Computed values

formula & space group & functional & result \\
\hline
CaGa2Ni & Cmcm, orthorhombic & GGA-PBEsol & cell volume (16 atoms) 279.6 Å³; volume per atom 17.48 Å³ \\
Al6In3Zn & P1, triclinic & MACE-MPA-0 (machine-learned potential) & cell volume (Z = 1) 203.6 Å³ \\
GaGePSe & P3m1, trigonal & PET-OMat-S+D3(BJ) (machine-learned potential) & cell volume (Z = 1) 89.64 Å³ \\
O4TaY & P-4m2, tetragonal & r²SCAN & cell volume (Z = 1) 68.56 Å³ \\
ordered In0.5Ga0.5P & R-3m, rhombohedral & GGA-PBE & cell volume (hexagonal axes) 229.9 Å³; number of atoms in the cell 12 \\
Au4LaPd6Sr & Immm, orthorhombic & MACE-MPA-0 (machine-learned potential) & cell volume 482.4 Å³; number of formula units Z 2; volume per atom 20.10 Å³ \\
Bi2GeS4 & R-3m, rhombohedral & HSE06+D3 & cell volume (hexagonal axes) 485.5 Å³; number of formula units Z 3 \\
O3PbZr & Amm2, orthorhombic & PET-MAD-S 1.6 (machine-learned potential) & cell volume (10 atoms) 146.4 Å³ \\
Hf3O8Sn & P2, monoclinic & HSE06 & cell volume 144.4 Å³; number of atoms in the cell 12 \\
ErPd3Zn2 & P-3m1, trigonal & r²SCAN & cell volume 96.24 Å³; number of formula units Z 1; volume per atom 16.04 Å³ \\
CoNiTi2 & P4/mmm, tetragonal & GGA-PBEsol & cell volume 51.60 Å³; number of formula units Z 1; volume per atom 12.90 Å³ \\
Se & C2, monoclinic & PBE+D3(BJ) & cell volume (6 atoms) 146.6 Å³ \\
Cu2PtRh & C2/m, monoclinic & r²SCAN & cell volume 105.7 Å³; number of formula units Z 2 \\
Ca3Sb & I-4 & r²SCAN & cell volume 1097 Å³; number of atoms in the cell 32; volume per atom 34.27 Å³ \\
Mo2Nb4W3 & P-3m1, trigonal & r²SCAN & cell volume (9 atoms) 149.8 Å³; volume per atom 16.65 Å³ \\
LaPt & Fm-3m & rev-vdW-DF2 & cell volume (Z = 4) 218.9 Å³ \\